Q: What does r²SCAN with spin–orbit coupling give for BiCs (#14)?
A: The valence spin splitting is 0.00 meV, the valence spin splitting coefficient α is 0.00 eV Å, the conduction spin splitting is 0.00 meV and the conduction spin splitting coefficient α is 0.00 eV Å.

Task: estimate the r²SCAN with spin–orbit coupling result for Ag₅LaBa₂Se₆ (#12).
Answer: valence spin splitting 0.00 meV, valence spin splitting coefficient α 0.00 eV Å, conduction spin splitting 0.00 meV and conduction spin splitting coefficient α 0.00 eV Å

Q: What does r²SCAN with spin–orbit coupling give for PaNiLiS₃ (#11)?
A: The valence spin splitting is 0.00 meV, the valence spin splitting coefficient α is 0.00 eV Å, the conduction spin splitting is 0.00 meV and the conduction spin splitting coefficient α is 0.00 eV Å.

Q: What does r²SCAN with spin–orbit coupling give for V₅K₃O₁₄ (#157)?
A: The valence spin splitting is 0.00 meV and the conduction spin splitting is 0.00 meV.

Task: estimate the r²SCAN with spin–orbit coupling result for K2BaP2O7 (R32).
Answer: valence spin splitting 3 meV and conduction spin splitting 0.00 meV

Task: estimate the r²SCAN with spin–orbit coupling result for GeSb2Se4 (R-3m).
Answer: valence spin splitting 0.00 meV, valence spin splitting coefficient α 0.00 eV Å, conduction spin splitting 0.00 meV and conduction spin splitting coefficient α 0.00 eV Å

Q: What does r²SCAN with spin–orbit coupling give for ordered Rb₃AuBr₁.₅Cl₀.₅ (#12)?
A: The valence spin splitting is 0.00 meV, the valence spin splitting coefficient α is 0.00 eV Å, the conduction spin splitting is 0.00 meV and the conduction spin splitting coefficient α is 0.00 eV Å.

Task: estimate the r²SCAN with spin–orbit coupling result for C₆H₈ClNO₂ (#2).
Answer: valence spin splitting 0.00 meV, valence spin splitting coefficient α 0.00 eV Å, conduction spin splitting 0.00 meV and conduction spin splitting coefficient α 0.00 eV Å

Q: What does r²SCAN with spin–orbit coupling give for C14H10Br2N2 (P21/c)?
A: The valence spin splitting is 0.00 meV, the valence spin splitting coefficient α is 0.00 eV Å, the conduction spin splitting is 0.00 meV and the conduction spin splitting coefficient α is 0.00 eV Å.

Task: estimate the r²SCAN with spin–orbit coupling result for C12H18Br2N2O2 (P-1).
Answer: valence spin splitting 0.00 meV, valence spin splitting coefficient α 0.00 eV Å, conduction spin splitting 0.00 meV and conduction spin splitting coefficient α 0.00 eV Å

Q: What does r²SCAN with spin–orbit coupling give for NaSnBF₆ (#1)?
A: The valence spin splitting is 2 meV, the valence spin splitting coefficient α is 0.07 eV Å, the conduction spin splitting is 14 meV and the conduction spin splitting coefficient α is 0.18 eV Å.

Q: What does r²SCAN with spin–orbit coupling give for C₄H₆ClN₃O₅ (#29)?
A: The valence spin splitting is 0.00 meV and the conduction spin splitting is 0.00 meV.